Calculated properties

Q: What does r²SCAN give for Sr2Ni3P4 [No. 115]?
A: The volume per atom is 17 Å^3/atom.

Task: estimate the HSE06 result for YWN3 [No. 11].
Answer: calculated lowest direct bandgap 2.40 eV, calculated energy gap including spin-orbit interaction 2.41 eV and calculated min. direct gap (incl. SOC) 2.41 eV

Task: estimate the r²SCAN result for Li2PdAuCd4 [P4/mmm].
Answer: Re εr at 633 nm wavelength -14 and imaginary part of the relative permittivity at 633 nm 4.6

Q: What does r²SCAN give for MgNi2H3 [No. 64]?
A: The shortest Ni–H bond length is 1.64 Å and the shortest Mg–H bond length is 2.23 Å.

Q: What does an estimate of Ce³⁺'s light (r2SCAN+U ΔSCF and a learned potential's force constants, scaled to measurement) give for La2BeAl2O7 [P-421m]?
A: The estimated Ce³⁺ 5d–4f photoluminescence (PL) energy is 3.19 eV.

Q: What does r2SCAN+rVV10 give for Tl3Sr2PaTe6 [No. 12]?
A: The mean Bader effective charge QB of Tl is 0.49 e, the mean Bader effective charge QB of Sr is 1.47 e, the mean Bader effective charge QB of Pa is 1.91 e and the mean Bader effective charge QB of Te is -1.05 e.

Q: What does r²SCAN give for PbNdMgOsO6 [No. 4]?
A: The ρ_calc is 8.87 g/cc and the energy relative to the most stable decomposition products is -8 meV per atom.

Q: What does HSE06 give for In2Ga2Sb3As [No. 156]?
A: The volume per atom is 30 Å^3/atom.

Q: What does r²SCAN give for LiSmEu2O4 [No. 62] (remark: without LO-TO splitting)?
A: The highest optical phonon frequency at Γ is 644 1/cm.

Task: estimate the r²SCAN result for interstitial Na in amorphous Ga2O3 (mean over sites, Fermi level at the valence band's top, against bcc Na) (remark: the same calculation in HSE06 failed its lab check; a learned potential made the glass).
Answer: formation energy in charge state +1 -3.69 eV

Q: What does r²SCAN give for Pt2Pd3Si4 [No. 156]?
A: The density of states within about 0.2 eV of the Fermi energy is 0.389 states/eV per atom.

Q: What does r2SCAN+rVV10 give for TlGdMnS3 [No. 63]?
A: The volume per atom is 25 Å^3/atom.

Q: What does PBEsol give for NaBaTiBiO6 [No. 216]?
A: The formation energy per atom is -2.2 eV/atom.

Q: What does PBEsol give for an yttrium atom occupying a titanium lattice site (Y_Ti) in NiAs-type titanium monoselenide (1 of 18 replaced)?
A: The density of states within about 0.4 eV of the Fermi energy is 0.639 states/eV per atom.

Q: What does r2SCAN with HSE06 band edges give for a germanium interstitial (Ge_i) in trigonal potassium hexafluorogermanate?
A: The luminescence band width at 300 K for capture of a hole by the defect with charge 0 is 0.78 eV.

Q: What does HSE12s give for Cu4CdSnS6 [No. 10]?
A: The volume per atom is 18 Å^3/atom.